Computed values

Task: estimate the HSE06 hybrid DFT result for Nd2O2S in P-3m1 (remark: 4f moments left out).
Answer: magnetic moment per formula unit 0.00 μB